Computed values

With r2SCAN meta-GGA, we obtain for ZrAs2 [Pnma, #62] a volume of the unit cell (12 atoms) of 230.5 Å³.

With r2SCAN meta-GGA, we obtain for Sr2MgBiO6 [Fm-3m, #225] a volume of the conventional unit cell of 543.9 Å³, a number of formula units Z of 4 and a volume per atom of 13.60 Å³.

With HSE06 hybrid DFT, we obtain for FeCo4PdPt5Cu [Pm, #6] (remark: doubtful: the cell isn't fully relaxed) a conventional cell volume of 168.7 Å³ and a number of formula units Z of 1.

With r2SCAN meta-GGA, we obtain for CdAlF5 [Immm, #71] a volume of the unit cell of 183.5 Å³ and a number of formula units Z of 2.

Calculations on In3GaP4 [P-43m, #215] with PET-OMAD-S (machine-learned potential) yield a unit cell volume (8 atoms) of 192.1 Å³.

Calculations on Eu2YTaO7 [Cmcm, #63] with r2SCAN meta-GGA yield a volume of the conventional unit cell (44 atoms) of 598.4 Å³.

With r2SCAN meta-GGA, we obtain for Cs7B12H12 [R-3m, #166] a conventional cell volume (hexagonal axes) of 2389 Å³ and a number of formula units Z of 3.

With mBEEF, we obtain for TiZn3 [P63/mmc] a unit cell volume (Z = 2) of 115.2 Å³.

With DFT-LDA, we obtain for MgZn3O4 [R-3m, #166] a unit cell volume (hexagonal axes, 24 atoms) of 221.4 Å³ and a volume per atom of 9.226 Å³.

With GGA-PBEsol, we obtain for gamma-Si3N4 [Fd-3m] a volume of the unit cell of 464.3 Å³ and a number of formula units Z of 8.

With r2SCAN+rVV10, we obtain for Yb2OsIr [Fm-3m, #225] a volume of the conventional unit cell (16 atoms) of 294.9 Å³ and a volume per atom of 18.43 Å³.

With GGA-PBEsol, we obtain for TiNb3C2P2 [P3m1, #156] a unit cell volume of 104.3 Å³ and a number of atoms in the cell of 8.